Calculated properties

Compound, Space group, Case, Theory, Remark, Result
ordered SnSe₀.₅S₁.₅, Pm, -, r²SCAN+rVV10, without LO-TO splitting, top zone-centre optical mode 330 cm^-1
ordered Ba₁.₅Ca₀.₅Si, Ibam, H interstitial, r²SCAN with HSE06 band edges, -, (+/−) defect level above the top of the valence band 0.23 eV; (+/−) defect level below the bottom of the conduction band 0.12 eV